{"compound": "(112̄3)-oriented CaZn₃(CO₃)₄ surface", "space_group": "R32, rhombohedral", "system": "terminated by O (out of 3 O), with a half layer of Zn, C, 2 O, a half layer of O, O, ZnC (out of ZnC₂), 3 O, a half layer of O and C beneath, from the bulk band edges", "method": "r2SCAN meta-GGA", "valence band maximum below the vacuum level [eV]": 7.08}
{"compound": "La₂GeS₅", "space_group": "P2₁/c, monoclinic", "method": "r2SCAN meta-GGA", "effective electron mass in the b direction [m_e]": 1.4, "electron effective mass m* along a direction tilted 19° from the reciprocal axis a* [m_e]": 1.9, "electron effective mass along a direction 19° from [001] [m_e]": 5.3}
{"compound": "VMnRh₄Ga₂", "space_group": "P4/mmm, tetragonal", "method": "r2SCAN meta-GGA", "bare Drude plasma energy [eV]": 2.32, "minimum principal-axis bare plasma energy ħω_p,min [eV]": 2.17, "lowest bulk plasmon energy [eV]": 14.80, "solar absorptivity of the opaque material [%]": 46, "light transmittance τv of a 10 nm layer [%]": 19, "hyperbolic spectral bandwidth Δ(ħω) [eV]": 0.00}
{"compound": "Ge₂CSi₅", "space_group": "I4̄, tetragonal", "method": "HISS", "Γ-point frequency of the computational cell's topmost phonon branch [cm^-1]": 736.0, "mixing energy relative to Ge₃Si₅ and C₃Si₅ in the I4̄2m structure [meV/atom]": 71.08}